{"formula": "Sb1.875In0.125S3", "sg": "Pnma", "case": "random alloy", "xc": "HSE", "calculated E_gap with SO coupling [eV]": 1.79}
{"formula": "BaIn2O4", "sg": "P21/m", "case": "In vacancy, site 2e at 0.84 0.25 0.89", "xc": "r²SCAN with HSE06 band edges", "zero-phonon line energy E_ZPL for capture of an electron by the defect with charge -2 [eV]": 1.88, "relaxation energy for electron capture in charge state -2 [eV]": 0.94, "mean energy of the phonons coupled to electron capture by a center of charge -2 [meV]": 41, "lower-bound estimate of the Huang–Rhys parameter S for electron trapping in charge state -2": 22.8, "classical barrier for nonradiative electron capture in the -2 charge state [eV]": 0.23, "luminescence band maximum for radiative capture of an electron by the defect with charge -2 [eV]": 0.94}
{"formula": "tetragonal Ti2TaC3", "sg": "P4/nmm, no. 129", "xc": "GGA-PBEsol", "volume per atom [Å3/atom]": 10}
{"formula": "Sc3Ti2TaN6", "sg": "C2/m", "case": "neutral Ti vacancy, 36-atom cell, from the pure elements", "xc": "r²SCAN", "formation enthalpy [eV]": 3.4}